Calculated properties

With DFT-PBEsol, we obtain for Co2CaPAs [I4mm] a cell volume V (10 atoms) of 147.0 Å³. Calculations on Al5P2As2Sb [I-4m2] with DFT (LDA) yield a cell volume V of 449.0 Å³, a number of formula units Z of 2 and a volume per atom of 22.45 Å³. With DFT (r2SCAN), we obtain for NaCl-type gallium monotelluride a cell volume V (Z = 4) of 201.1 Å³. With DFT (r2SCAN), we obtain for InK3F4 [R3m] a cell volume V (hexagonal axes, 24 atoms) of 472.7 Å³. With DFT (r2SCAN), we obtain for TaTi7C8 [Fm-3m] a cell volume V (64 atoms) of 656.6 Å³. With DFT (LDA), we obtain for AgIrMoTi [Pmm2] a cell volume V of 59.41 Å³, a number of formula units Z of 1 and a volume per atom of 14.85 Å³. Calculations on NbTiCN [P4/mmm] with DFT-PBEsol yield a cell volume V (Z = 1) of 40.92 Å³. With r2SCAN+rVV10, we obtain for BaGeSb [P-6m2] a cell volume V of 97.83 Å³ and a number of formula units Z of 1. With DFT-PBEsol, we obtain for Ta4CN3 [Pmm2] a cell volume V of 86.15 Å³ and a number of formula units Z of 1. With DFT (r2SCAN), we obtain for YRbCl2Br2 [R3m] a cell volume V (hexagonal axes, 18 atoms) of 579.0 Å³ and a volume per atom of 32.16 Å³. With PBE0, we obtain for BiLa8Ba3F32 [P1] a cell volume V (44 atoms) of 651.6 Å³. Calculations on CrCl3 [C2/m] with hybrid DFT (HSE06) yield a cell volume V of 421.8 Å³ and a number of atoms in the cell of 16.